Simulation summary

r2SCAN+U run on Tl2VCl5 (thallium vanadium chloride) (P4/mmm) finished: density = 4.53 g/cm³, energy relative to competing phases = 1 meV/atom
r²SCAN run on CaPtIn2 intermetallic (Cmcm) finished: density = 8.51 g/cm³, energy relative to competing phases = -52 meV/atom, cohesive energy = 3.97 eV/atom, Fermi-level density of states = 0.40 per eV per atom
r2SCAN+rVV10 run on tetragonal LiYO2 finished: density = 4.21 g/cm³, energy relative to competing phases = 34 meV/atom, cohesive energy = 6.10 eV/atom [measured: LiYO2 (phase not stated): density 4.12 g/cm³]
GGA-PBE run on B4 N3 Sc5 (P-3m1) finished: density = 3.99 g/cm³, energy relative to competing phases = 14 meV/atom, cohesive energy = 6.48 eV/atom, Fermi-level density of states = 0.19 per eV per atom